First-principles data

At the DFT-r2SCAN level, the (10-1) face of monoclinic ZnAgIrLa2 in P2_1/m (LaAg termination above La) shows a tensile surface stress averaged over directions of 0.5 N/m.
At the DFT-r2SCAN level, the (110) face of fluorite-type Ga2Pt in Fm-3m (half a layer of Ga2Pt termination above Ga2Pt) shows a tensile surface stress averaged over directions of 0.6 N/m.
At the r²SCAN+rVV10 level, the (001) face of triclinic OsY6I10 in P-1 (I termination above I and I) shows a tensile surface stress averaged over directions of 0.0 N/m.
According to DFT-r2SCAN, the (100) surface of Ti3O3N2 in Cmcm (ending in Ti3O3N2 over Ti3O3N2) has a tensile surface stress averaged over directions of 2.1 N/m.
According to DFT-r2SCAN, the (111) face of gamma-Si3N4 (half a layer of Si termination above Si and 4 N) has a tensile surface stress averaged over directions of -3.9 N/m.
At the DFT-r2SCAN level, the (001) face of monoclinic Sn2P2S6 in P2_1/c (S termination above Sn) shows a tensile surface stress averaged over directions of 0.2 N/m.
According to r²SCAN+rVV10, the (11-1) face of monoclinic MoSnO2 in C2/m (O termination above SnMo) has a tensile surface stress averaged over directions of 0.1 N/m.
According to DFT-r2SCAN, the (011) face of monoclinic Na2TeO3 in P2_1/c (O termination above Te) has a tensile surface stress averaged over directions of 0.5 N/m.
At the DFT-r2SCAN level, the (001) face of monoclinic Mo2Ta2C3 in C2/m (Mo termination above C) shows a tensile surface stress averaged over directions of 0.8 N/m.
According to DFT-r2SCAN, the (100) face of orthorhombic CuFeMnGe2 in Pmma (half a layer of FeGe2 termination above MnCu) has a tensile surface stress averaged over directions of 0.4 N/m.
According to r²SCAN+rVV10, the (100) face of monoclinic C16H12CoN6S2 in C2/c (half a layer of H termination above H, C, C, H, C, C, half a layer of H and C) has a tensile surface stress averaged over directions of 0.0 N/m.
According to DFT-r2SCAN, the (110) face of NaTl-type ZnLi in Fd-3m (ZnLi termination above ZnLi) has a tensile surface stress averaged over directions of -0.5 N/m.
According to DFT-r2SCAN, the (100) surface of Heusler Ni2HfAl in Fm-3m (ending in half a plane of Ni over HfAl) has a tensile surface stress averaged over directions of 2.3 N/m.